First-principles data

| formula | space group | method | average volume per atom [Å³ per atom] |
|---|---|---|---|
| Mg₃Zr₅ | I4/mmm, tetragonal | r2SCAN meta-GGA | 22.4 |